- orthorhombic BaY2Se4 [Pnma], temp. 300 K: r2SCAN+rVV10 frequency below which heat is carried in 100 nm grains (50%) 57 cm-1, frequency below which heat is carried in 100 nm grains (90%) 127 cm-1